Calculated properties

| formula | symmetry | functional | result |
|---|---|---|---|
| Li4VN3 | Ibca | r2SCAN | shortest V–N distance 1.76 Å; shortest Li–N distance 1.97 Å |
| alpha-IO$_7$Sb$_5$ | - | r2SCAN+rVV10 | shortest Sb–O distance 1.95 Å; shortest O–I distance 3.59 Å |
| Na2FeGeS4 | I-4 | r2SCAN | shortest Ge–S distance 2.23 Å; shortest Fe–S distance 2.31 Å; shortest Na–S distance 2.75 Å |
| Sr6Ag16N | Im-3m | r2SCAN | shortest Sr–N distance 2.64 Å; d$_{NN}$(Ag–Ag) 2.81 Å |
| GaIr$_5$Ta$_4$ | Pmmm | r2SCAN | shortest Ir–Ga distance 2.74 Å; shortest Ta–Ir distance 2.77 Å |
| La8Ru3Rh | Cm | r2SCAN | shortest La–Ru distance 2.46 Å; shortest La–Rh distance 2.74 Å |
| Ga$_2$Pt$_5$ | Pnma | r2SCAN | shortest Pt–Ga distance 2.54 Å |
| La2Pt3Al5 | Cmc21 | r2SCAN | shortest Pt–Al distance 2.55 Å; shortest La–Pt distance 2.88 Å; shortest La–Al distance 3.09 Å |
| C14H13NO5 | P-1 | r2SCAN+rVV10 | shortest H–O distance 0.98 Å; shortest C–H distance 1.08 Å; shortest O–N distance 1.23 Å; shortest C–O distance 1.24 Å; d$_{NN}$(C–C) 1.34 Å |
| AuKN$_{12}$ | C2/c | r2SCAN | d$_{NN}$(N–N) 1.14 Å; shortest Au–N distance 2.04 Å; shortest K–N distance 2.88 Å |
| Ca$_2$GeZn$_5$ | Cmcm | r2SCAN | shortest Zn–Ge distance 2.50 Å; d$_{NN}$(Zn–Zn) 2.50 Å; shortest Ca–Zn distance 3.08 Å |
| AsOsTe | P2$_1$/c | r2SCAN | shortest Os–As distance 2.44 Å; shortest Os–Te distance 2.67 Å |
| AgO$_{14}$P$_4$V$_2$ | P$\bar{1}$ | r2SCAN+U | shortest P–O distance 1.50 Å; shortest V–O distance 1.85 Å; shortest Ag–O distance 2.30 Å |
| CaIrF6 | R-3 | r2SCAN | shortest Ir–F distance 1.94 Å; shortest Ca–F distance 2.26 Å |
| Cr$_2$MoV | P4/mmm | r2SCAN | shortest Mo–Cr distance 2.58 Å; shortest V–Cr distance 2.58 Å |
| AuCsPo | Pmma | r2SCAN+rVV10 | shortest Au–Po distance 2.72 Å; shortest Cs–Au distance 3.72 Å |
| F$_6$In$_2$V | P2$_1$/c | r2SCAN+U | shortest V–F distance 1.91 Å; shortest In–F distance 2.24 Å |
| Ni3Pt2 | I4/mmm | r2SCAN | d$_{NN}$(Ni–Ni) 2.45 Å; shortest Ni–Pt distance 2.60 Å |
| Rb2MnInBr6 | Fm-3m | r2SCAN+U+rVV10 | shortest Mn–Br distance 2.65 Å; shortest In–Br distance 2.82 Å; shortest Rb–Br distance 3.87 Å |
| Er$_5$Sb$_3$ | Pnma | r2SCAN+rVV10 | shortest Er–Sb distance 2.95 Å |
| Sr3LaV3O12 | Cm | r2SCAN | shortest V–O distance 1.66 Å; shortest La–O distance 2.35 Å; shortest Sr–O distance 2.36 Å |
| C$_{15}$H$_{12}$ClNO$_5$ | P$\bar{1}$ | r2SCAN+rVV10 | shortest H–O distance 1.01 Å; shortest C–H distance 1.08 Å; shortest C–O distance 1.22 Å; shortest O–N distance 1.22 Å; d$_{NN}$(C–C) 1.38 Å; shortest C–Cl distance 1.72 Å |
| LaPtYZn | Amm2 | r2SCAN | shortest Pt–Zn distance 2.75 Å; shortest Y–Zn distance 3.00 Å; shortest La–Pt distance 3.06 Å |
| LiZrPtAl | F-43m | r2SCAN | shortest Li–Al distance 2.74 Å; shortest Li–Zr distance 2.74 Å; shortest Zr–Pt distance 2.74 Å |
| BaGa$_2$Pt$_3$ | P6/mmm | r2SCAN | shortest Pt–Ga distance 2.59 Å; shortest Ba–Ga distance 3.34 Å |
| Na2LiRhH4 | Cmcm | r2SCAN | shortest Rh–H distance 1.65 Å; shortest Li–H distance 2.04 Å; shortest Na–H distance 2.20 Å |
| CoEuGe$_3$ | I4mm | r2SCAN | shortest Co–Ge distance 2.26 Å; shortest Eu–Ge distance 3.11 Å |
| C20H10F8O4 | P-1 | r2SCAN+rVV10 | shortest C–H distance 1.08 Å; shortest C–O distance 1.22 Å; shortest C–F distance 1.34 Å; d$_{NN}$(C–C) 1.35 Å |
| Pd$_4$Si$_3$SnSr$_2$ | P$\bar{4}$m2 | r2SCAN | shortest Pd–Si distance 2.47 Å; shortest Pd–Sn distance 2.65 Å; shortest Sr–Pd distance 3.28 Å |
| Cu3Zn2Al2 | R-3m | r2SCAN | shortest Cu–Al distance 2.45 Å; shortest Cu–Zn distance 2.48 Å |
| Ag$_3$Sc$_3$Zr$_2$ | Immm | r2SCAN | shortest Sc–Ag distance 2.90 Å; shortest Zr–Ag distance 2.96 Å |
| Au$_4$CuLaMg$_2$ | R$\bar{3}$m | r2SCAN | shortest Cu–Au distance 2.65 Å; shortest Mg–Au distance 2.73 Å; shortest La–Au distance 3.19 Å |